Calculated properties

Calculations on PtSnSb in P2/m, no. 10 with r2SCAN yield a unit cell volume (6 atoms) of 142.3 Å³.
Calculations on Pb3HgSe2Te2 in R3m with LDA yield a unit cell volume (hexagonal axes, Z = 3) of 684.5 Å³.
With r²SCAN+rVV10, we obtain for Ag<sub>3</sub>PSe<sub>4</sub> in I-42m, no. 121 a unit cell volume of 394.9 Å³, a number of formula units Z of 2 and a volume per atom of 24.68 Å³.
With r²SCAN+D3(BJ), we obtain for As<sub>2</sub>SO<sub>2</sub> in P1, no. 1 a unit cell volume of 95.58 Å³ and a number of atoms in the cell of 5.